DFT results

MgLaCuAs2 [P3m1] by PET-MAD-S 1.6 (machine-learned potential) => unit cell volume (Z = 1) 111.5 Å³
Al6Cu3Ru [P3m1] by PET-OMat-S (machine-learned potential) => conventional cell volume (10 atoms) 151.4 Å³
Sr2BaPbS4 [P2/m] by DFT-PBEsol => volume of the unit cell (8 atoms) 221.6 Å³
Ru3Ba4O10 [Cmce] by DFT-PBEsol => unit-cell volume (Z = 4) 975.1 Å³, volume per atom 14.34 Å³
NiBaGe [P4/nmm] by DFT-r2SCAN => unit-cell volume (Z = 2) 168.5 Å³, volume per atom 28.09 Å³
WReS2Se2 [P3m1] by optB88-vdW => unit cell volume 118.5 Å³, number of formula units Z 1
SnTa3H2 [P4_2/mmc] by DFT-r2SCAN => cell volume V 157.7 Å³, number of formula units Z 2
hcp Y [P63/mmc] by DFT-PBE => unit cell volume 65.63 Å³, number of atoms in the cell 2
Mn2SiGe [P2_1] by PET-OMat-S (machine-learned potential) => conventional cell volume 100.5 Å³, number of formula units Z 2
GaIrTiSc [P4mm] by DFT-r2SCAN => volume of the unit cell 66.32 Å³, number of formula units Z 1, volume per atom 16.58 Å³
Ba4MnO5 [I4/m] by PBE+U => cell volume V (20 atoms) 389.4 Å³
PuInAcO6 [P-31c] by DFT-r2SCAN => unit cell volume (18 atoms) 289.3 Å³, volume per atom 16.07 Å³
PtRhB2 [I-4m2] by r2SCAN+D3(BJ)+SOC => unit cell volume (8 atoms) 105.7 Å³
Sn3SiGe2O12 [P2] by SevenNet-0 (machine-learned potential) => unit cell volume 304.0 Å³, number of atoms in the cell 18
Sn4Au4ScLu3 [P-43m] by PET-OMAD-S (machine-learned potential) => conventional cell volume 279.1 Å³, number of formula units Z 1, volume per atom 23.26 Å³
ThNTe2 [Cmcm] by optB86b-vdW => conventional cell volume 417.9 Å³, number of formula units Z 4
AlInN2 [P3m1] by revTPSS => unit cell volume 52.29 Å³, number of formula units Z 1
K4U5O21Te2 [P-1] by DFT-r2SCAN => unit cell volume 548.2 Å³, number of atoms in the cell 32
Be3Ni [Pmma] by DFT-r2SCAN => volume of the unit cell 133.4 Å³, number of atoms in the cell 16
Cd2HgS3 [P6_3mc] by MACE-MPA-0 (machine-learned potential) => volume of the conventional unit cell (Z = 2) 319.1 Å³
Al2Y3InN6 [P3m1] by SevenNet-0 (machine-learned potential) => volume of the conventional unit cell (12 atoms) 188.8 Å³
Li10Ni7Co3O20 [C2/m] by r2SCAN+U => cell volume (80 atoms) 660.8 Å³
Ga4Ti2Hf [Immm] by SevenNet-0 (machine-learned potential) (remark: doubtful: it relaxed to a cell whose proportions differ from the given one's by over 8%) => cell volume V 239.2 Å³, number of atoms in the cell 14
W2SeTe3 [P3m1] by optB88-vdW => unit-cell volume 153.8 Å³, number of formula units Z 1
CdZnCu4Si2S4Se4 [P1] by DFT-r2SCAN => cell volume V 321.0 Å³, number of formula units Z 1
Nb2CN [P4/mmm] by AM05 => unit-cell volume (4 atoms) 43.06 Å³
Cu2BeSiSe2S2 [Pc] by DFT-HSE06 => unit-cell volume (16 atoms) 293.0 Å³, volume per atom 18.31 Å³
ditungsten pentoxide [P-3m1] by r2SCAN+U => unit cell volume (21 atoms) 433.9 Å³
AuAg2Y2Ca [I4mm] by DFT-PBEsol => unit cell volume (Z = 4) 554.4 Å³
LiPtSi [F-43m] by SevenNet-l3i5 (machine-learned potential) => volume of the unit cell 188.0 Å³, number of formula units Z 4
Pd5Mg3 [Cmmm] by DFT-r2SCAN => conventional cell volume 246.2 Å³, number of atoms in the cell 16
Zn4AuPdLa2 [Amm2] by DFT-r2SCAN => unit-cell volume (16 atoms) 323.0 Å³